Cu₈Zn₁₅Te₆ (P4̄m2) / LDA / volume of the conventional unit cell (29 atoms) 522.6 Å³
TaNi2Te2 (Pnma) / optB88-vdW / volume of the conventional unit cell (Z = 4) 405.0 Å³ / volume per atom 20.25 Å³
BOF (Cmc2₁) / HSE06+D3 / volume of the conventional unit cell (Z = 4) 152.2 Å³ / volume per atom 12.68 Å³
MgHfSiO5 (Cc) / r2SCAN+D3(BJ) / volume of the conventional unit cell 385.7 Å³ / number of formula units Z 4
Sr5Sn2 (Ibam) / r2SCAN / volume of the conventional unit cell (28 atoms) 1086 Å³ / volume per atom 38.78 Å³
AgIrTe4 (P21/c) / r2SCAN / volume of the conventional unit cell 306.6 Å³ / number of atoms in the cell 12
Zn₂Te₃O₈ (C2/c) / PBEsol / volume of the conventional unit cell 756.6 Å³ / number of atoms in the cell 52
MnPt₂Te₆ (C2/m) / r2SCAN+rVV10 / volume of the conventional unit cell 488.5 Å³ / number of formula units Z 2
RbNpCl₅ (C2/c) / r2SCAN+U / volume of the conventional unit cell 1003 Å³ / number of atoms in the cell 28
LaPdP (P63/mmc) / r2SCAN / volume of the conventional unit cell (6 atoms) 126.7 Å³ / volume per atom 21.12 Å³
Sn₂C₃ (I4̄m2) / PBEsol / volume of the conventional unit cell (20 atoms) 274.6 Å³
cubic perovskite CsCdF₃ / PBE0 / volume of the conventional unit cell 91.25 Å³ / number of formula units Z 1
BaCa₂LaCu (P4/mmm) / r2SCAN+rVV10 / volume of the conventional unit cell 194.5 Å³ / number of atoms in the cell 5
RbAuO (I4/mmm) / HSE06 / volume of the conventional unit cell (Z = 8) 593.2 Å³
Tl₂Al₂SeTe₃ (P3m1) / vdW-DF / volume of the conventional unit cell 291.3 Å³ / number of atoms in the cell 8
TiV6Ga (F4132) / r2SCAN / volume of the conventional unit cell 897.3 Å³ / number of atoms in the cell 64
Pb15NiS32 (I4) / HSEsol / volume of the conventional unit cell 2196 Å³ / number of atoms in the cell 96
CaRu₂SiP (Fmm2) / PBEsol / volume of the conventional unit cell 320.7 Å³ / number of atoms in the cell 20
BeZn3TeS3 (R3m) / PET-MAD-S 1.6 (machine-learned potential) / volume of the conventional unit cell (hexagonal axes) 485.4 Å³ / number of formula units Z 3 / volume per atom 20.23 Å³
K₄BrCl₃ (Cmmm) / r2SCAN+rVV10 / volume of the conventional unit cell 503.5 Å³ / number of formula units Z 2
Cu₃PO₄ (P4̄3m) / r2SCAN / volume of the conventional unit cell 89.38 Å³ / number of formula units Z 1
CsC₂N₃ (Imm2) / r2SCAN / volume of the conventional unit cell 294.0 Å³ / number of formula units Z 2
HfCuZn (P6̄m2) / PBEsol / volume of the conventional unit cell 45.83 Å³ / number of atoms in the cell 3
Ni₃Al₂Sb₂ (Cm) / MACE-MPA-0 (machine-learned potential) / volume of the conventional unit cell (Z = 2) 227.0 Å³
Ir₂Ni (I4/mmm) / r2SCAN / volume of the conventional unit cell (Z = 2) 78.64 Å³
Mn₃HgOF₆ (P6₃mc) / PBE+U / volume of the conventional unit cell 284.2 Å³ / number of formula units Z 2
MgCdCu₂O₄ (R3m) / SevenNet-l3i5 (machine-learned potential) / volume of the conventional unit cell (hexagonal axes) 314.2 Å³ / number of atoms in the cell 24
Rb₆PuO₆ (R3̄) / r2SCAN+U / volume of the conventional unit cell (hexagonal axes) 840.1 Å³ / number of formula units Z 3 / volume per atom 21.54 Å³
NbMo (Cmmm) / PBEsol / volume of the conventional unit cell (Z = 2) 64.98 Å³
CaGaIn (P6₃/mmc) / r2SCAN (remark: doubtful: it relaxed to a cell whose proportions differ from the given one's by over 8%) / volume of the conventional unit cell 298.5 Å³ / number of formula units Z 4
Sr₂FeCrO₈ (P1̄) / r2SCAN / volume of the conventional unit cell (24 atoms) 341.5 Å³
Nb₄FeCo (I422) / r2SCAN / volume of the conventional unit cell 188.9 Å³ / number of atoms in the cell 12